Simulation summary

Compound	Space group	Theory	Reflectance at 450 nm [%]	Reflectance at 550 nm [%]	Reflectance at 633 nm [%]	Reflectance at 650 nm [%]
Ga4Pd3Ca2	Cmce	DFT-r2SCAN	54	64	70	70
Ti6GaC4	Cmcm	DFT-r2SCAN	48	48	49	49
Sr2Mg2Cu	C2/c	DFT-r2SCAN	60	69	70	71
GaNiMn6N2	Fm-3m	DFT-r2SCAN	47	46	45	44
Cu5Pt6Hf	Cmmm	DFT-r2SCAN	53	53	57	58
Rh2La3Ge3	Cmcm	DFT-r2SCAN	47	48	48	48
Zn2PtNi2	C2/m	DFT-r2SCAN	54	58	61	61
Ga4Sr3	Cmcm	DFT-r2SCAN	52	59	60	60
LaAuN	P4/nmm	DFT-r2SCAN	29	35	37	37
SrSnSb	P4/nmm	r²SCAN+rVV10	34	43	47	48
Co4NbYB4	P4/mmm	DFT-r2SCAN	47	50	54	56
RhCaAsF	P4/nmm	DFT-r2SCAN	37	37	29	28
Sn4Ga2In5	C2/m	DFT-r2SCAN	86	85	85	85
Pd6ScSi4	P-6m2	DFT-r2SCAN	49	45	49	50
Bi3GaIn4	C2/m	r²SCAN+rVV10	83	83	82	82
Al5Ni2	P6_3/mmc	DFT-r2SCAN	61	63	60	60
GaIrFeTa	F-43m	DFT-r2SCAN	45	47	47	47
In5Ni2Sc4	P2/m	DFT-r2SCAN	48	51	55	56
BiSb	R-3m	r²SCAN+rVV10	79	76	70	69
Pd5LaSi2	Immm	DFT-r2SCAN	50	56	58	58
Au2Pd	I4/mmm	DFT-r2SCAN	54	58	62	63
Sr2ZnGa	Fm-3m	DFT-r2SCAN	68	61	58	58
V6ZrP4	P-6m2	DFT-r2SCAN	52	55	56	55
Rh3Ni2Sr	P6/mmm	DFT-r2SCAN	70	72	70	71